Calculated properties

Calculations on Zn3BeN2O (P4/mmm) with DFT-PBEsol yield a calculated band gap of 0.00 eV.